DFT results

According to DFT-PBEsol, BaSr5Mg2Ag4 (I4/mmm) has a unit cell volume (24 atoms) of 746.8 Å³ and a volume per atom of 31.12 Å³.
At the DFT-r2SCAN level, Li2Cu2PuSe4 (C2/m) shows a conventional cell volume (Z = 2) of 374.2 Å³.
At the r2SCAN+rVV10 level, BeTiSe3 (beryllium titanium selenide) (#63) shows a unit cell volume (20 atoms) of 435.4 Å³.
According to DFT-PBEsol, CuAgHgSiS4 (#82) has a volume of the conventional unit cell of 322.1 Å³ and a number of atoms in the cell of 16.
At the rev-vdW-DF2 level, SrPbS4 (strontium lead sulfide) (#125) shows a volume of the conventional unit cell (Z = 2) of 284.2 Å³ and a volume per atom of 23.68 Å³.
At the r2SCAN+U level, CsZnPuCl6 (cesium zinc plutonium chloride) (#149) shows a unit cell volume of 312.0 Å³ and a number of formula units Z of 1.
At the AM05 level, KIrS2 (potassium iridium sulfide) (#164) shows a unit cell volume of 80.36 Å³ and a number of formula units Z of 1.
According to DFT (LDA), InNaO (P4/mmm) has a volume of the unit cell of 47.46 Å³, a number of atoms in the cell of 3 and a volume per atom of 15.82 Å³.
At the DFT-r2SCAN level, Li2Ni2Ga3 (R3m) shows a volume of the unit cell (hexagonal axes, Z = 3) of 262.9 Å³.
According to r2SCAN+U, MnSnTeO6 (#150) has a cell volume of 324.5 Å³ and a number of formula units Z of 3.
According to DFT-r2SCAN, Y2ScTiO6 (R-3) has a cell volume V (hexagonal axes) of 369.0 Å³ and a number of atoms in the cell of 30.
At the PET-OMat-S (machine-learned potential) level, HfIrNiSi3 (hafnium iridium nickel silicide) (#160) shows a unit cell volume (hexagonal axes) of 285.7 Å³ and a number of atoms in the cell of 18.
At the DFT-r2SCAN level, the Y-Rh-In compound Y4RhIn3 (#123) shows a cell volume V (8 atoms) of 198.8 Å³ and a volume per atom of 24.85 Å³.
At the MACE-MPA-0 (machine-learned potential) level, Cs2AgInBr2Cl4 (#139) shows a unit-cell volume (20 atoms) of 649.6 Å³.
At the MACE-MPA-0 (machine-learned potential) level, FeSi2 (Fm-3m) shows a cell volume V of 157.1 Å³ and a number of atoms in the cell of 12.
According to MEAM (force field), B20 PtAl has a unit cell volume of 116.0 Å³, a number of formula units Z of 4 and a volume per atom of 14.50 Å³.